First-principles data

The (10-11) surface of trigonal BiF3 (top layer F, then a half layer of F, a half layer of F and Bi) was studied in r2SCAN meta-GGA, where its calculated E_g(surface) equals 5.50 eV. Within r2SCAN+rVV10, the (1 0 0) surface of Ca5Ga2Sb6 (space group Pbam) (top layer Ca (out of CaGa), then Ga (out of CaGa) and Sb) is found to have a calculated E_g(surface) of 0.00 eV. Within r2SCAN meta-GGA, the (100) surface of Y2P4O13 (space group C2221) (ending in half a plane of O over 2 O) is found to have a calculated E_g(surface) of 2.27 eV. The (1 0 2) surface of ordered Mg0.25Hg0.5Cd0.25Te (space group I-42m) (top layer MgHg2CdTe4, then MgHg2CdTe4) was studied in r2SCAN+rVV10, where its calculated E_g(surface) equals 0.72 eV. The (0 0 1) surface of Ba2NdBiO6 (space group C2/m) (top layer a half layer of Bi, then 2 O) was studied in r2SCAN meta-GGA (remark: 4f levels left out), where its calculated E_g(surface) equals 1.83 eV. The (0 0 1) surface of Ba5As4 (space group Cmce) (top layer 2 Ba, then As) was studied in r2SCAN+rVV10, where its calculated E_g(surface) equals 0.80 eV. Within r2SCAN meta-GGA, the (110) surface of Cu2MgSiSe4 (space group Pmn21) (ending in MgSe over CuSe) is found to have a calculated E_g(surface) of 1.34 eV.